Computed values

crystal  symmetry  system  method  remark  result
Tl4SeIF  P21/m  -  r²SCAN+rVV10  -  average volume per atom 30.4 Å^3/atom
MgPd2In4  R-3m, no. 166  -  DFT (r2SCAN)  -  electric field gradient V_zz at Mg -2.81 ×10²¹ V/m²; η_Q(Mg) 0.00; absolute value of the nuclear quadrupole coupling constant of magnesium 13.5 MHz; maximum magnesium nuclear quadrupole resonance (NQR) frequency 4.05 MHz
non-crystalline Ti9.2Nb8Ta7.4Hf6.2O69.2  -  -  r²SCAN+rVV10  a learned potential made the glass  c_v (harmonic, 100 K) 0.159 J/(g K); c_v (harmonic, 150 K) 0.241 J/(g K); c_v (harmonic, 200 K) 0.305 J/(g K); c_v (harmonic, 250 K) 0.353 J/(g K); c_v (harmonic, 300 K) 0.389 J/(g K); c_v (harmonic, 400 K) 0.437 J/(g K)
Y3Co2  Pnnm, no. 58  (110) face, outermost layer Y, subsurface Y  DFT (r2SCAN)  -  surface formation energy 0.88 J m-2
MgCu5  -  (110)-oriented film, ≈10-Å-thick layer, film plane {311} in the underlying cubic frame, outermost Cu exchanged for Ag  DFT-PBEsol  -  work function Φ 4.39 eV
non-crystalline germanium-tellurium-selenium (47 at.% Ge, 25 at.% Te and 28 at.% Se)  -  -  r²SCAN+rVV10  a learned potential made the glass; this method failed its lab check; its conductivities tend to be low  thermal conductivity (Allen-Feldman, 600 K) 0.184 W m-1 K-1
MnCr2VTe6  R-3  -  r²SCAN with spin-orbit coupling in second variation  -  orbital contribution μ_L to the moment of the most magnetic atom in r²SCAN 0.036 μ_B
CuAu-ordered CuInTe2  P-4m2, no. 115  -  r²SCAN + SOC  The undoped crystal's own electrons and holes change the coefficient by 10 μV/K or more up to 10¹⁸ per cm³ at 300 K, up to 10¹⁹ at 600 K and up to 10²⁰ at 900 K, and the second set's often at heavier doping and lower temperature too. Those values, of which some even have their sign reversed, hang on the gap, and on giving electrons and holes the same relaxation time. r2SCAN usually makes a gap too narrow. HSE06 gives these bands a gap of 0.63 eV  undoped Seebeck coefficient at 300 K -254 uV/K; undoped Seebeck coefficient at 600 K -149 uV/K; undoped Seebeck coefficient at 900 K -116 uV/K
Ba5LaS6  C2/m, no. 12  -  r²SCAN+rVV10  -  elastic tensor component C11 88.9 GPa; elastic tensor component C12 28.7 GPa; elastic tensor component C13 38.7 GPa; elastic tensor component C22 89.1 GPa; elastic tensor component C23 38.6 GPa; elastic tensor component C33 78.5 GPa
Zn5TeSe4  I-4m2  (001) surface, ending in half a plane of Zn over Se, Zn, Se, Zn and Te  DFT (r2SCAN)  -  surface formation energy 0.57 J m-2
Ca2Rh5B4  Fmmm, no. 69  -  DFT (r2SCAN)  -  B a-axis RMS displacement at 298 K 0.077 Å; r.m.s. amplitude of vibration of boron parallel to the b axis at 298 K 0.089 Å; u_rms of B along c at 298 K 0.071 Å
SrZrTeO6  P312, no. 149  -  DFT (r2SCAN)  -  powder SHG coefficient 1.00 pm/V; max. d_SHG (all polarizations parallel) 1.45 pm/V; Miller coefficient 0.071 pm/V